Simulation summary

[MACE-MPA-0 (machine-learned potential)] orthorhombic Mo3Fe3Sn2 (space group Amm2, orthorhombic), -1.2% uniaxial strain parallel to [001]: energy relative to the unstrained structure = 0.519 meV per atom, axial stress under uniaxial loading (tensile positive) = -0.886 GPa
[PBEsol] tetragonal InAlSb2 (space group P-4m2, tetragonal), (001) in-plane biaxial strain of -0.75%: energy relative to the unstrained structure = 0.788 meV per atom, mean in-plane stress σ_∥ (positive = tensile) = -0.529 GPa